compound, space group, theory, zero-frequency IPA birefringence from the HSE06 band structure, long-wavelength refractive index (HSE06-IPA)
LiCa3OsO6, "R-3c, rhombohedral", "HSE06 with independent particles, at long wavelengths", 0.019, 2.03
MoF3, "Pm-3m, cubic", "HSE06 with independent particles, at long wavelengths", 0.000, 1.53